With DFT-r2SCAN, we obtain for ScHfCoZn [P4mm] a shear modulus of 65.3 GPa, a Young's modulus of 163 GPa, a Poisson ratio of 0.25, a density of 8.49 g/cm³, a hydrostatic bulk modulus of 108 GPa and a universal anisotropy index of 0.20.

Calculations on Ba7Tc8O24 [Pm-3m] with DFT-r2SCAN yield a shear modulus of 96 GPa and a Young's modulus of 246 GPa.